Compound, Symmetry, Case, Theory, Remark, Result
MnFe14Al, "Cmmm, #65", -, r2SCAN, -, energy above hull 37 meV/atom; cohesive energy 4.52 eV/atom; states at Fermi level 0.69 per eV per atom; unenhanced Sommerfeld coefficient 26.1 mJ/(mol K²); density 7.50 g/cm³
ordered CdSe0.5Te0.5, "I-42d, #122", -, r2SCAN, -, lowest optical phonon at the zone centre (negative if imaginary) 38.34 cm⁻¹; mean linear thermal expansion coefficient at 300 K 4.675 10⁻⁶/K; mean Grüneisen parameter at 300 K 0.510; heat capacity at constant pressure at 300 K 48.58 J/(mol K); entropy at 298.15 K 91.02 J/(mol K)
Zr3V2Ga3, "P63/mcm, #193", -, r2SCAN, -, energy above hull 27 meV/atom; cohesive energy 4.88 eV/atom; states at Fermi level 0.51 per eV per atom; unenhanced Sommerfeld coefficient 9.68 mJ/(mol K²); density 6.80 g/cm³
vanadium diselenide (VSe2), "R-3m, #166", -, PBEsol+DMFT, -, electronic heat capacity coefficient γ 13.119 mJ/(mol K²)
Mo2CoRh5, "Amm2, #38", -, PBEsol+DMFT, -, electronic heat capacity coefficient γ 23.592 mJ/(mol K²)
Zn3WN4, "Pmn21, #31", -, r2SCAN, -, volume at 300 K 12.29 Å³/atom; density at 300 K 7.37 g/cm³; static bulk modulus 162 GPa; bulk modulus at 0 K 158 GPa; bulk modulus at 300 K 156 GPa; heat capacity at constant pressure at 300 K 151.2 J/(mol K)
"amorphous Si–C (95 at.% Si and 5 at.% C, mass density 2.349 g cm⁻³)", -, -, r2SCAN+rVV10, a learned potential made the glass, vibrational entropy at 300 K 2.41 k_B per atom; zero-point energy 62.0 meV/atom
In2PBi, "I-42d, #122", -, PBEsol, -, lowest optical phonon at the zone centre (negative if imaginary) 32.11 cm⁻¹; mean linear thermal expansion coefficient at 300 K 3.915 10⁻⁶/K; mean Grüneisen parameter at 300 K 0.447; heat capacity at constant pressure at 300 K 94.68 J/(mol K); entropy at 298.15 K 167.64 J/(mol K)
"co-substituted CuAl (Pt on 4/10 Cu sites, Bi on 1/10 Al sites)", -, -, r2SCAN, it fails the test of stability, volume change on forming from the elements -1.76 %; heat of formation -0.515 eV/atom; energy above competing phases 0.13 eV/atom
TiCoPd2, P4/mmm, -, r2SCAN, -, energy above hull 83 meV/atom; cohesive energy 4.83 eV/atom; states at Fermi level 0.46 per eV per atom; unenhanced Sommerfeld coefficient 4.32 mJ/(mol K²); density 9.59 g/cm³
BaIn2Sn2, I4/mmm, -, r2SCAN, -, energy above hull 16 meV/atom; cohesive energy 3.12 eV/atom; states at Fermi level 0.31 per eV per atom; unenhanced Sommerfeld coefficient 3.70 mJ/(mol K²); density 6.38 g/cm³; formation energy with spin-orbit coupling -0.452 eV/atom
WMo2Si6, C222, -, r2SCAN, -, lowest optical phonon at the zone centre (negative if imaginary) 176.0 cm⁻¹; mean linear thermal expansion coefficient at 300 K 6.868 10⁻⁶/K; mean Grüneisen parameter at 300 K 1.777; heat capacity at constant pressure at 300 K 192.15 J/(mol K); entropy at 298.15 K 182.88 J/(mol K)
YPd2Bi, "Pm-3m, #221", -, PBEsol+DMFT, -, electronic heat capacity coefficient γ 3.752 mJ/(mol K²)
TaNb2WSe8, "Imm2, #44", -, r2SCAN+rVV10, -, energy above hull 14 meV/atom; cohesive energy 5.20 eV/atom; states at Fermi level 0.24 per eV per atom; unenhanced Sommerfeld coefficient 6.7 mJ/(mol K²); density 7.51 g/cm³; formation energy with spin-orbit coupling -0.875 eV/atom
CoRh2, "Immm, #71", "double counting: fixed, bands: pbesol, kelvin: 600", PBEsol+DMFT at 600 K with a fixed double counting, -, "magnetic ions' share of the states at the poorer edge of the gap by DMFT, taken as 0 if there is no gap or a wide band sets it 0.00 %; electronic heat capacity coefficient by DMFT 22.89 mJ/(mol K²)"
BiRh3Te5, "P2/m, #10", -, r2SCAN, -, energy above hull 21 meV/atom; cohesive energy 3.76 eV/atom; states at Fermi level 0.55 per eV per atom; unenhanced Sommerfeld coefficient 11.79 mJ/(mol K²); density 8.78 g/cm³; formation energy with spin-orbit coupling -0.413 eV/atom